PBE gives hexagonal CsRbTeO3 in #173 a cell volume (12 atoms) of 311.9 Å³.
r2SCAN gives monoclinic RbSnInBr4Cl2 in #5 a unit cell volume of 670.5 Å³ and a number of atoms in the cell of 18.
r2SCAN gives monoclinic ordered Cd0.5Mg0.125Zn0.375S0.25Te0.75 in #8 a conventional cell volume of 956.2 Å³ and a number of atoms in the cell of 32.
MACE-MPA-0 (machine-learned potential) gives monoclinic In2Ga2AlAs5 in #8 a unit cell volume of 518.1 Å³ and a number of formula units Z of 2.